Calculated properties

r2SCAN+rVV10 gives CsNaPdSb2 (Cmcm) an electron m* (∥ a) of 0.62 m_0, an effective mass of electrons along the crystallographic c axis of 0.69 m_0 and a b-axis electron effective mass of 1.0 m_0.
r2SCAN gives Pd6Cu2Al (Fmmm) a 450 nm reflectance of 54 %, a 550 nm reflectance of 60 %, a 633 nm reflectance of 64 % and a 650 nm reflectance of 65 %.
r2SCAN gives Hf5Ru4In (P4/mmm) an average interband ε₂ between 800 and 2500 nm of 38.
r2SCAN gives CaPtAl4 (Pmma) an orbital-resolved DOS at EF for Ca 3d (eV⁻¹ per Ca atom) of 0.22, an orbital-resolved DOS at EF for Pt 5d (eV⁻¹ per Pt atom) of 0.15 and an orbital-resolved DOS at EF for Al 3p (eV⁻¹ per Al atom) of 0.12.
PET-OMat-S (machine-learned potential) gives CoNiSi4 (Pmmn) a ΔHf of -0.43 eV/atom.
r2SCAN gives Ca3Mg2Ga4 (C2/m) an average net Bader charge per Ca atom of 1.35 e, an average net Bader charge per Mg atom of 1.31 e and an average net Bader charge per Ga atom of -1.67 e.
r2SCAN gives a neutral gallium vacancy (VGa) (site 3 of 3) in Ga2Al2PAs3 (Cm) (32-site supercell) (remark: doubtful: the moment doesn't fit the electron count, so bands are partly filled on this k-mesh) a calculated largest energy gap near the Fermi level of 1.286 eV and a calculated energy gap between occupied and unoccupied states of 0.000 eV.
r2SCAN predicts that Rh2Zn5 (R-3m) has a V/N of 13.7 A^3/atom.
r2SCAN+U gives RbW3Cl9 (P-3) an EFG Vzz (Rb) of 1.01 ×10²¹ V/m², an EFG asymmetry parameter η at the Rb site of 0.16, an abs(CQ) for Rb of 3.27 MHz, a highest Rb NQR frequency of 1.64 MHz, an EFG Vzz (W) of -11.2 ×10²¹ V/m² and an EFG asymmetry parameter η at the W site of 0.66.
r2SCAN+rVV10 predicts that P6_3/mmc terbium (0001) grown on P-4m2 InGaSb2 (112) [zincblende (110)] (remark: this method failed a lab check: work of separation) has a work of separation W_sep of 2.07 J/m^2.
r2SCANh predicts that La16AgBiIn14O48 (P1) has a V/N of 14.1 A^3/atom.
r2SCAN+U and HSE06 predicts that TmCrO4 (I4_122) has a high-frequency relative permittivity of 4.13, an ionic part of the relative permittivity of 10.1, a refraction index of 2.03, a birefringence of 0.223, a reflectance in the transparent region below the gap of 0.116 and an αel of 9.25 Å³ per formula unit.
r2SCAN predicts that BaAu10Sn (Pmmm) has a L* value of 80, a redness (a*) of 3, a yellowness (b*) of 7 and a metric chroma C*ab of 7.
r2SCAN+rVV10 predicts that RbKGeI4 (I4mm) has an energy above the convex hull of 54 meV/atom, a cohesion energy of 2.73 eV/atom, a D_calc of 3.91 g/cm^3 and a spin-orbit-corrected formation energy per atom of -1.051 eV/atom.
r2SCAN gives LuRe2 (P6_3/mmc) a V/N of 17.9 A^3/atom.
r2SCAN gives La3BiO4Se3 (Amm2) (remark: without LO-TO splitting) a highest Γ-point phonon frequency of 441 cm^-1.
GFN1-xTB (tight binding) gives Ti2CN (P-3m1) (P-3m1 order with 100% unlike pairs) a total energy minus that of the P-3m1 configuration in which 33% of pairs are unlike of -2.879 meV/atom.
PBEsol predicts that MoNi4 (I4/m) has a DOS near EF (about ±0.2 eV) of 1.030 states/eV per atom, a G_VRH of 103.4 GPa, a Young's modulus (Voigt–Reuss–Hill average) of 273.1 GPa, a C11 of 360.6 GPa, a C12 of 186.4 GPa and a C13 of 211.9 GPa. Experiment gives Ni0.8Mo0.2 (alloy, Fm-3m) a Young's modulus of 189 GPa (film, electrodeposited, 29 wt% Mo, about 6 nm grains, nanoindentation).
BEEF-vdW gives TiNiAl2 (Cmcm) a V/N of 14.6 A^3/atom.
r2SCAN gives Rb2NaMg2H7 (I4/mmm) an EFG Vzz (Rb) of 1.66 ×10²¹ V/m², an EFG asymmetry parameter η at the Rb site of 0.00, an abs(CQ) for Rb of 5.35 MHz, a highest Rb NQR frequency of 2.67 MHz, an EFG Vzz (Na) of 0.00 ×10²¹ V/m² and an EFG Vzz (Mg) of -0.89 ×10²¹ V/m².
r2SCAN gives MnRhTiSe4 (Cm) a density of states at the Fermi energy of 0.30 per eV per atom.
r2SCAN+rVV10 with HSE06 band edges gives the P4/nmm praseodymium oxyiodide (001)/Fm-3m strontium oxide (100) interface (remark: 4f levels left out) a valence-band edge of the film above that of the substrate of -1.94 eV and a conduction-band edge of the film above that of the substrate of -2.39 eV.
r2SCAN+rVV10 predicts that Cs2Hg3I8·H2O (Cm) (remark: without LO-TO splitting) has a highest Γ-point phonon frequency of 3720 cm^-1.
r2SCAN gives C15 YbCo2 a main Raman peak position of 122 cm^-1.
r2SCAN gives CeAg2Si2 (I4/mmm) an EFG Vzz (Ag) of -4.03 ×10²¹ V/m², an EFG asymmetry parameter η at the Ag site of 0.00, an EFG Vzz (Si) of 1.43 ×10²¹ V/m² and an EFG asymmetry parameter η at the Si site of 0.00.
BLYP gives Pb3Bi(PO4)3 (Cc) a V/N of 16.3 A^3/atom.
r2SCAN gives amorphous Ge5Se85Te10 (remark: a learned potential made the glass) a DC dielectric constant of 10.443.
PBEsol predicts that GaAl2N2P (Cm) has a ΔHf of -0.79 eV/atom.
r2SCAN+rVV10 and r2SCAN predicts that Ba2SnSb2 (Cmc2_1) has a mean optical dielectric constant of 13.00.
r2SCAN gives La4CoIn3 (P4/mmm) a V/N of 29.0 A^3/atom.
r2SCAN predicts that YNi10Si2 (P4/nmm) has a magnetic moment per atom of 0.00 μB per atom.
r2SCAN gives La2CuAl7 (I4/mmm) a V/N of 20.4 A^3/atom.